[DFT (r2SCAN)] Fr2GeB4O9 (C2): conduction-band effective mass = 0.49 m0
[r2SCAN+rVV10] nickel phosphorus trisulfide (NiPS3) (R-3): conduction-band effective mass = 4.20 m0